First-principles data

Formula	Symmetry	Method	Result
Al$_{2}$MgGeO$_{6}$	R3	r2SCAN meta-GGA	ΔE vs. competing phases 29 meV atom⁻¹
ThAg2As2	P-3m1	HSE06 hybrid DFT	ΔE vs. competing phases -6 meV atom⁻¹
PdRuLiGe	Pnma	r2SCAN meta-GGA	ΔE vs. competing phases -1 meV atom⁻¹; N(E$_{F}$) 0.34 per eV per atom
NiAs-type BaO	-	HSE06 hybrid DFT	ΔE vs. competing phases 23 meV atom⁻¹
GaSrSbO	R3m	r2SCAN meta-GGA	ΔE vs. competing phases -52 meV atom⁻¹
AgReO4	Cmcm	r2SCAN meta-GGA	ΔE vs. competing phases 23 meV atom⁻¹
TiSi$_{2}$S$_{4}$Br$_{3}$	Imma	r²SCAN+rVV10	ΔE vs. competing phases 33 meV atom⁻¹
Rh$_{2}$BaP$_{2}$	I4/mmm	r2SCAN meta-GGA	ΔE vs. competing phases -95 meV atom⁻¹; N(E$_{F}$) 0.65 per eV per atom
WCa$_{3}$O$_{6}$	R$\bar{3}$	r²SCAN+U	ΔE vs. competing phases -58 meV atom⁻¹
Cu2ZnSiTe4	I-4	r²SCAN+rVV10	ΔE vs. competing phases 6 meV atom⁻¹
WSiO5	P4/n	r²SCAN+rVV10	ΔE vs. competing phases 15 meV atom⁻¹
RhCuK$_{2}$Cl$_{6}$	C2/m	rev-vdW-DF2	ΔE vs. competing phases 27 meV atom⁻¹
MnCoS$_{2}$	R3m	r2SCAN meta-GGA	ΔE vs. competing phases 14 meV atom⁻¹
TiCl$_{2}$F	P4$_{2}$/mmc	r²SCAN+rVV10	ΔE vs. competing phases 39 meV atom⁻¹
TiSrCl$_{6}$	P1	r²SCAN+rVV10	ΔE vs. competing phases 40 meV atom⁻¹
Mg$_{6}$Sr$_{4}$Li$_{2}$N$_{7}$	P3m1	r²SCAN+rVV10	ΔE vs. competing phases 48 meV atom⁻¹; N(E$_{F}$) 0.07 per eV per atom